Task: estimate the HSE result for KNaPdS2 (Cmc21).
Answer: lattice constant a 3.600 Å, lattice constant b 11.17 Å, lattice constant c 11.19 Å, density 3.433 g/cm³, mean distance to the nearest neighbour 2.628 Å and shortest distance between two atoms 2.363 Å

Task: estimate the r²SCAN result for Sr3YRhO6 (R-3c).
Answer: electronic permittivity 4.43, ionic permittivity 8.96, refractive index 2.10, birefringence 0.185, reflectance below the gap 0.126 and electronic polarisability 19.9 Å³ per formula unit

Task: estimate the r²SCAN+rVV10 result for Y6SnGe2Se3 (C2/m).
Answer: field gradient Vzz (Sn) 6.92 ×10²¹ V/m², field gradient's asymmetry (Sn) 0.28, field gradient Vzz (Ge) -0.62 ×10²¹ V/m², field gradient's asymmetry (Ge) 0.32, quadrupole coupling size (Ge) 2.96 MHz and highest NQR line (Ge) 0.490 MHz

Task: estimate the r²SCAN result for Cu15Ga (P4/mmm).
Answer: electrons per atom (filled shells, Cu 3d) 9.8, band centre from the Fermi level (filled shells, Cu 3d) -3.12 eV, electrons per atom (filled shells, Ga 4s) 1.4, band centre from the Fermi level (filled shells, Ga 4s) -7.21 eV, electrons per atom (filled shells, Ga 4p) 2.8 and band centre from the Fermi level (filled shells, Ga 4p) -4.28 eV

Q: What does SevenNet-l3i5 (machine-learned potential) give for MgSc3O (Pm-3m)?
A: The longitudinal speed of sound in a polycrystal is 6.836 km/s, the transverse speed of sound in a polycrystal is 3.400 km/s and the elastic Debye temperature is 433.1 K.

Task: estimate the r²SCAN result for RbIO2F2 (rubidium difluoroiodate) (Pca21) (remark: signs depend on the cell's orientation).
Answer: piezoelectric stress coefficient (e15) 0.11 C/m², piezoelectric stress coefficient (e24) 0.06 C/m², piezoelectric stress coefficient (e31) 0.04 C/m², piezoelectric stress coefficient (e32) 0.09 C/m² and piezoelectric stress coefficient (e33) 0.50 C/m²

Task: estimate the r²SCAN with HSE06 band edges result for a tin vacancy defect in Mg2SnSiP4 (I-4) (remark: further charges may be stable).
Answer: emission width at 300 K (electron capture at charge +1) 0.43 eV

Task: estimate the r²SCAN result for TiRhSi (P21/m).
Answer: mean interband ε2 from 800 to 2500 nm 32

Task: estimate the r²SCAN+rVV10 result for AlSbO3 (R-3).
Answer: isochoric specific heat at 298 K 0.447 J/(g K)

Task: estimate the r²SCAN result for LaY3Pd4 (Pm).
Answer: unscreened plasma energy of free electrons 3.23 eV, least unscreened plasma energy over polarisations 2.64 eV, lowest plasmon 11.19 eV, plasmonic quality −ε1/ε2 at 633 nm 0.12, sunlight absorbed by an opaque piece 44 % and daylight through a 10 nm film 32 %

Task: estimate the r²SCAN result for Pd4CuSn (C2/m).
Answer: elastic constant (C46) -16.1 GPa

Task: estimate the r²SCAN with spin–orbit coupling result for electrons in Tb2SnS5 (Pbam) (remark: The undoped crystal's own electrons and holes change the coefficient by 10 μV/K or more up to 10¹⁸ per cm³ at 600 K and up to 10¹⁹ at 900 K, and the second set's often at heavier doping and lower temperature too. Those values hang on the gap, and on giving electrons and holes the same relaxation time. r2SCAN usually makes a gap too narrow. In the DFT code and without spin-orbit coupling, HSE06 gives these bands a gap of 0.93 eV).
Answer: Seebeck coefficient at 900 K (doping 1e+18 per cm³) -253 μV/K, Seebeck coefficient at 900 K (doping 1e+19 per cm³) -270 μV/K and Seebeck coefficient at 900 K (doping 1e+20 per cm³) -156 μV/K